First-principles data

According to BLYP, an Au dopant on a Cu site (4-fold site) in Cu3InO6 (C2/m) (1 of 9 replaced) (remark: doubtful: the run may have ended in a false, metastable or unconverged electronic or spin state) has a total magnetic moment per cell of 0.027 μB and a max. atomic spin moment m_s of 0.007 μB.